DFT results

- Cr2MoO8 (No. 8): r²SCAN+U+rVV10 CBM effective mass 4.00 m₀